DFT results

r2SCAN meta-GGA run on CoPd2S2 (cobalt palladium sulfide) in Ibam finished: states at the Fermi level per eV per atom of its element (Co 3d) = 0.81, states at the Fermi level per eV per atom of its element (Pd 4d) = 0.38, states at the Fermi level per eV per atom of its element (S 3p) = 0.32
r2SCAN+rVV10 with HSE06 band edges run on interface between Cd(0001) and rutile-type SnO2(110) finished: electron barrier = -0.590 eV
r2SCAN meta-GGA run on Sr-La-Zn compound SrLa2Zn9 in R-3m finished: plasma frequency = 4.30 eV, rms Fermi velocity = 5.29 ×10⁵ m/s, resistivity times mean free path = 14.7 ×10⁻¹⁶ Ω m², lowest plasma frequency = 4.24 eV, highest plasma frequency = 4.41 eV, resistivity times mean free path along best axis = 13.9 ×10⁻¹⁶ Ω m²
r2SCAN+U+rVV10 run on C7H9CoNO7 in P-1 finished: hole mass within layers = 2.0 m_e, hole density of states mass = 3.1 m_e, effective density of valence states at 300 K = 1.3e+20 per cm³, distance to the next valence band of its spin = 0.00 eV, distance to the valence top of the other spin = 0.12 eV
PET-OMat-S (machine-learned potential) run on Ca3Al2P4 in C2/c finished: bulk modulus = 57 GPa
r2SCAN+rVV10 run on Rb3 Sb1 Se4 in Pnma finished: energy above hull = 0.0 meV/atom, cohesive energy = 3.04 eV/atom, density = 4.04 g/cm³, formation energy with spin-orbit coupling = -1.031 eV/atom
DFT (PBEsol) run on Ti2SiMoC4 in P3m1 finished: density of states within about 0.4 eV of the Fermi level = 0.305 states/eV per atom
r2SCAN with HSE06 band edges run on chalcopyrite BeSiN2 in I-42d, C on N's site finished: transition level above valence band (0/-1) = 2.30 eV, transition level below conduction band (0/-1) = 2.56 eV
r2SCAN meta-GGA run on Ca-Au-Al compound CaAu2Al3 in C2/m finished: elastic constant (C46) = -1.2 GPa
r2SCAN with HSE06 band edges run on Ti2SnO6 (titanium tin oxide) in P-31m, oxygen self-interstitial, in the growth limit that most favours this defect (remark: further charges may be stable) finished: formation energy with Fermi level at valence band top (charge +2) = 1.05 eV, formation energy with Fermi level at valence band top (charge +1) = 2.46 eV, formation energy with Fermi level at valence band top (charge 0) = 3.68 eV, formation energy with Fermi level at valence band top (charge -1) = 7.02 eV, formation energy with Fermi level at valence band top (charge -2) = 9.06 eV
r2SCAN meta-GGA run on Pd5GaSi (palladium gallium silicide) in P4/mmm finished: unscreened plasma energy of free electrons = 5.21 eV, least unscreened plasma energy over polarisations = 5.03 eV, plasmonic quality −ε1/ε2 at 633 nm = 0.10, sunlight absorbed by an opaque piece = 38 %, daylight through a 10 nm film = 18 %, width of hyperbolic range = 0.00 eV
r2SCAN+U shifted to the HSE06 gap run on FeNbO4 (iron niobium oxide) in Pnc2 finished: refractive index at long wavelengths = 2.33, electronic permittivity = 5.44, refractive index at 589 nm = 2.43, birefringence at long wavelengths = 0.148, birefringence at 589 nm = 0.171, Abbe number = 17
r2SCAN+rVV10 with HSE06 band edges run on film of tetragonal Ga2AsP(100) [zincblende (110)] on orthorhombic Sb2S3(100) finished: valence offset (film less substrate) = 1.18 eV, conduction offset (film less substrate) = 1.15 eV
r2SCAN+rVV10 run on Rb2CuVS4 (rubidium copper vanadium sulfide) in Fddd finished: electrons per atom (filled shells, Rb 4p) = 6.0, band centre from the valence band top (filled shells, Rb 4p) = -10.52 eV, electrons per atom (filled shells, Cu 3d) = 9.6, band centre from the valence band top (filled shells, Cu 3d) = -2.17 eV, electrons per atom (filled shells, V 3d) = 3.8, band centre from the valence band top (filled shells, V 3d) = -2.70 eV
r2SCAN meta-GGA run on Ti-Ni-Pt compound TiNi3Pt4 in I4/mmm finished: magnetic moment = 0.36 μB per atom
r2SCAN+rVV10 run on HgPuBr6 (mercury plutonium bromide) in C2/m finished: formation energy = -1.15 eV per atom
r2SCAN meta-GGA run on Ge1 O6 Sr1 Te1 in P312 finished: elastic constant (C11) = 260 GPa, elastic constant (C12) = 111 GPa, elastic constant (C13) = 55.7 GPa, elastic constant (C33) = 129 GPa, elastic constant (C44) = 45.2 GPa, elastic constant (C15) = -19.9 GPa
DFT (PBEsol) run on Co-Cu-In compound Co4CuIn in F-43m, tetrahedral spin order finished: magnetic moment = 0.00 μB per atom
r2SCAN meta-GGA run on Hf-Zr-Ru compound Hf2ZrRu3 in P4/mmm finished: permittivity at 633 nm (ε1) = 6.7, permittivity at 633 nm (ε2) = 24
r2SCAN meta-GGA run on O10 P3 Sn2 in P2_1/m finished: mean Bader basin volume (Sn) = 17.3 Å³, mean Bader basin volume (P) = 2.9 Å³, mean Bader basin volume (O) = 16.1 Å³
DFT (PBEsol) run on InBiTe2 in R-3m finished: lowest optical phonon at the zone centre (negative if imaginary) = 55.04 cm⁻¹
r2SCAN+U run on PbMgMn2F8 (lead magnesium manganese fluoride) in Cmmm finished: energy above hull = 60 meV/atom, density = 4.84 g/cm³, formation energy with spin-orbit coupling = -2.992 eV/atom
r2SCAN + spin-orbit coupling run on ordered BaTe0.5Se1.5 in Immm (remark: The undoped crystal's own electrons and holes change the coefficient by 10 μV/K or more up to 10²¹ per cm³ at 300 K, up to 10²¹ at 600 K and up to 10²¹ at 900 K, and the second set's often at heavier doping and lower temperature too. Those values, of which some even have their sign reversed, hang on the overlap, and on giving electrons and holes the same relaxation time. r2SCAN can close a real gap. HSE06 gives these bands no gap) finished: undoped conductivity over relaxation time (c, 600 K) = 0.40 ×10¹⁸ per Ω m s, undoped conductivity over relaxation time (c, 900 K) = 0.42 ×10¹⁸ per Ω m s
HSE06 hybrid DFT run on ScPS4 in P-1, Sc 2p3/2 core level finished: binding energy from the valence band top = 399.04 eV